{"compound": "C4 Nb1 Ta1 V2", "space_group": "P2/m", "method": "HSE06 hybrid DFT", "conventional cell volume (8 atoms) [Å³]": 79.12}
{"compound": "Hf1 O4 Zn2", "space_group": "C2/m", "method": "MACE-MPA-0 (machine-learned potential)", "conventional cell volume [Å³]": 184.5, "number of atoms in the cell": 14, "volume per atom [Å³]": 13.18}
{"compound": "Y2Al2Sn3", "space_group": "C2/m", "method": "r2SCAN meta-GGA", "conventional cell volume (28 atoms) [Å³]": 698.0, "volume per atom [Å³]": 24.93}
{"compound": "Ba3 Cr1 O6 Sr1", "space_group": "C2/c", "method": "PBE+U", "conventional cell volume (44 atoms) [Å³]": 742.3}
{"compound": "Bi2 Cd1 S4", "space_group": "C2/m", "method": "DFT-LDA", "conventional cell volume [Å³]": 646.8, "number of atoms in the cell": 28}
{"compound": "Au1 H6 Li1 Rb2", "space_group": "I4/mmm", "method": "DFT (PBEsol)", "conventional cell volume [Å³]": 305.5, "number of formula units Z": 2, "volume per atom [Å³]": 15.28}
{"compound": "K3MgCoBiO6", "space_group": "C2", "method": "SevenNet-l3i5 (machine-learned potential)", "conventional cell volume (24 atoms) [Å³]": 342.9, "volume per atom [Å³]": 14.29}
{"compound": "S", "space_group": "P3121", "method": "r2SCAN meta-GGA", "conventional cell volume [Å³]": 81.84, "number of atoms in the cell": 3, "volume per atom [Å³]": 27.28}
{"compound": "Ca1 Ga2 Ni2 Sm1", "space_group": "P4mm", "method": "r2SCAN meta-GGA", "conventional cell volume [Å³]": 117.6, "number of formula units Z": 1, "volume per atom [Å³]": 19.60}
{"compound": "Br6 Cs2 K1 Sc1", "space_group": "Fm-3m", "method": "r2SCAN meta-GGA", "conventional cell volume [Å³]": 1523, "number of formula units Z": 4, "volume per atom [Å³]": 38.08}
{"compound": "Se3 Ti1", "space_group": "P21/m", "method": "rev-vdW-DF2", "conventional cell volume [Å³]": 170.4, "number of atoms in the cell": 8}
{"compound": "InAlBAs3", "space_group": "Cm", "method": "r2SCAN meta-GGA", "conventional cell volume [Å³]": 252.7, "number of atoms in the cell": 12}